Computed values

elpasolite-type Cs2AgInF6 / PBEsol / conventional cell volume (Z = 4): 730.3 Å³
BaZrSnO5 (No. 15) / rigid-ion Morse (force field) / conventional cell volume: 524.5 Å³ / number of formula units Z: 4
BaTi2As2O (No. 123) / PET-OMat-S (machine-learned potential) / conventional cell volume: 121.7 Å³ / number of atoms in the cell: 6
Ti2MoN4 (No. 176) / r²SCAN / conventional cell volume (Z = 6): 436.4 Å³
CaLaPuO6 (No. 163) / r²SCAN / conventional cell volume: 280.6 Å³ / number of formula units Z: 2 / volume per atom: 15.59 Å³
Au2Cu2SnBi (No. 42) / PET-OMat-S (machine-learned potential) / conventional cell volume (24 atoms): 473.0 Å³ / volume per atom: 19.71 Å³
Li5Hf3Ti4Te14 (P-3m1) / r²SCAN / conventional cell volume (Z = 1): 677.0 Å³
Ca2SnTe2I2 (No. 166) / PBE / conventional cell volume (hexagonal axes): 820.9 Å³ / number of formula units Z: 3 / volume per atom: 39.09 Å³
W7Ta (P-4m2) / r²SCAN / conventional cell volume (Z = 1): 130.9 Å³
CaCdZn (P-6m2) / r²SCAN / conventional cell volume: 71.01 Å³ / number of formula units Z: 1 / volume per atom: 23.67 Å³
KTaSe3 (No. 20) / HSE06 / conventional cell volume (20 atoms): 574.4 Å³
AuBiO2 (P21/m) / PBEsol / conventional cell volume (Z = 2): 137.0 Å³
VWIr2 (Cmmm) / TPSS / conventional cell volume: 114.7 Å³ / number of atoms in the cell: 8
La2CSe (R-3m) / PET-OMat-S (machine-learned potential) / conventional cell volume (hexagonal axes): 297.0 Å³ / number of atoms in the cell: 12 / volume per atom: 24.75 Å³
KAuPo (No. 194) / r2SCAN+rVV10 / conventional cell volume (6 atoms): 194.8 Å³ / volume per atom: 32.47 Å³
hexachlorobenzene (C6Cl6) / SCAN+rVV10 / conventional cell volume: 424.7 Å³ / number of formula units Z: 2
AuAl2TiS5 (No. 6) / r2SCAN+rVV10 / conventional cell volume (Z = 2): 345.4 Å³ / volume per atom: 19.19 Å³
AlGa2PAs2 (No. 119) / r²SCAN / conventional cell volume: 263.3 Å³ / number of atoms in the cell: 12
AuSn2Sb (No. 166) / LDA / conventional cell volume (hexagonal axes, Z = 3): 295.1 Å³ / volume per atom: 24.60 Å³
MgHg4Te5 (I-4m2) / r²SCAN / conventional cell volume: 702.8 Å³ / number of formula units Z: 2 / volume per atom: 35.14 Å³
Ba2MnRhO6 (Fm-3m) / r2SCAN+U / conventional cell volume (Z = 4): 509.6 Å³
CsAg2YCl6 (No. 148) / HSE06 / conventional cell volume (hexagonal axes): 1032 Å³ / number of formula units Z: 3
Cu3IrIn8 (No. 221) / optB86b-vdW / conventional cell volume: 256.1 Å³ / number of formula units Z: 1 / volume per atom: 21.34 Å³
Mg3Sc2GeS4 (Cm) / HSEsol / conventional cell volume: 365.8 Å³ / number of atoms in the cell: 20
ZrVB4 (Immm) / HSE06 / conventional cell volume (Z = 2): 107.7 Å³ / volume per atom: 8.977 Å³
Cd6Se3STe2 (C2) / Stillinger-Weber (force field) / conventional cell volume: 699.8 Å³ / number of formula units Z: 2
Pb3MgS4 (No. 166) / LDA / conventional cell volume (hexagonal axes): 561.3 Å³ / number of atoms in the cell: 24 / volume per atom: 23.39 Å³
zinc-blende gallium bismuthide / PET-OMAD-S (machine-learned potential) / conventional cell volume: 253.2 Å³ / number of atoms in the cell: 8
Hf5Ir4Co (No. 123) / HSE06 (remark: not the ground state) / conventional cell volume (Z = 1): 173.0 Å³
C5H5ClIN (No. 11) / rVV10 / conventional cell volume: 360.3 Å³ / number of formula units Z: 2 / volume per atom: 13.86 Å³
CuAl2 (copper dialuminide) (No. 139) / MACE-MPA-0 (machine-learned potential) / conventional cell volume: 87.58 Å³ / number of formula units Z: 2 / volume per atom: 14.60 Å³
Sn2Pb3Si3 (Amm2) / revTPSS / conventional cell volume: 503.5 Å³ / number of formula units Z: 2